Calculated properties

Q: What does r2SCAN give for Sc₃GaO (Cmcm)?
A: The dω_max/dP is 7.4 cm-1/GPa, the Grüneisen parameter of the highest-frequency mode is 1.96, the min. Grüneisen γ (modes ≥ 50 cm-1) is 0.79 and the K0 is 107 GPa.